Simulation summary

Calculations on Ba2CePaS6 [P21/c] with r²SCAN+rVV10 yield an other spins edge below the valence band top of 1.92 eV and an other spins edge above the conduction band bottom of 0.01 eV.

With r²SCAN+U, we obtain for Cl6RbTl2U [R3, #146] an other spins edge below the valence band top of 2.56 eV and an other spins edge above the conduction band bottom of 0.04 eV.